formula & method & remark & result \\
\hline
a-Si0.84Mg0.16O0.42N0.94 & r²SCAN+rVV10 & a learned potential made the glass & harmonic heat capacity (500 K) 0.976 J/(g K); harmonic heat capacity (600 K) 1.04 J/(g K) \\
a-HfO2-La2O3-Al2O3-SiO2 (21.5 mol% La2O3, 17.4 mol% Al2O3 and 9.7 mol% SiO2, balance HfO2) & r²SCAN+rVV10 & a learned potential made the glass & harmonic heat capacity (100 K) 0.148 J/(g K); harmonic heat capacity (150 K) 0.219 J/(g K); harmonic heat capacity (200 K) 0.274 J/(g K); harmonic heat capacity (250 K) 0.316 J/(g K); harmonic heat capacity (300 K) 0.348 J/(g K); harmonic heat capacity (400 K) 0.389 J/(g K) \\
amorphous Si56Zr24Al20 oxynitride with 50% N & r²SCAN+rVV10 & a learned potential made the glass & harmonic heat capacity (500 K) 0.773 J/(g K); harmonic heat capacity (600 K) 0.819 J/(g K) \\
amorphous Cu22.5Nb22.5Ti22.5Zr22.5Co10 & DFT (r2SCAN) & a learned potential made the glass & harmonic heat capacity (500 K) 0.338 J/(g K); harmonic heat capacity (600 K) 0.340 J/(g K) \\
Co82B12Si6 metallic glass & DFT (r2SCAN) & a learned potential made the glass & harmonic heat capacity (500 K) 0.463 J/(g K); harmonic heat capacity (600 K) 0.470 J/(g K) \\
a-Al0.71B0.29O1.5 & r²SCAN+rVV10 & a learned potential made the glass & harmonic heat capacity (500 K) 1.07 J/(g K); harmonic heat capacity (600 K) 1.14 J/(g K) \\
Co56B28Hf10Ni6 metallic glass & DFT (r2SCAN) & a learned potential made the glass & harmonic heat capacity (100 K) 0.185 J/(g K); harmonic heat capacity (150 K) 0.261 J/(g K); harmonic heat capacity (200 K) 0.310 J/(g K); harmonic heat capacity (250 K) 0.342 J/(g K); harmonic heat capacity (300 K) 0.364 J/(g K); harmonic heat capacity (400 K) 0.391 J/(g K) \\
amorphous Nb2O5-doped TiO2 (5.8 mol% Nb2O5) & r²SCAN+rVV10 & a learned potential made the glass & harmonic heat capacity (500 K) 0.780 J/(g K); harmonic heat capacity (600 K) 0.810 J/(g K) \\
amorphous Ag25Se75 & r²SCAN+rVV10 & a learned potential made the glass & harmonic heat capacity (100 K) 0.224 J/(g K); harmonic heat capacity (150 K) 0.255 J/(g K); harmonic heat capacity (200 K) 0.268 J/(g K); harmonic heat capacity (250 K) 0.275 J/(g K); harmonic heat capacity (300 K) 0.279 J/(g K); harmonic heat capacity (400 K) 0.284 J/(g K) \\
W64Si36 metallic glass & DFT (r2SCAN) & a learned potential made the glass & harmonic heat capacity (500 K) 0.188 J/(g K); harmonic heat capacity (600 K) 0.190 J/(g K) \\
a-ZrO2-SiO2-Ta2O5 (37.7 mol% SiO2 and 4.7 mol% Ta2O5, balance ZrO2) & r²SCAN+rVV10 & a learned potential made the glass & harmonic heat capacity (500 K) 0.592 J/(g K); harmonic heat capacity (600 K) 0.619 J/(g K) \\
Ni45Hf31P24 metallic glass & DFT (r2SCAN) & a learned potential made the glass & harmonic heat capacity (100 K) 0.161 J/(g K); harmonic heat capacity (150 K) 0.207 J/(g K); harmonic heat capacity (200 K) 0.233 J/(g K); harmonic heat capacity (250 K) 0.247 J/(g K); harmonic heat capacity (300 K) 0.256 J/(g K); harmonic heat capacity (400 K) 0.266 J/(g K) \\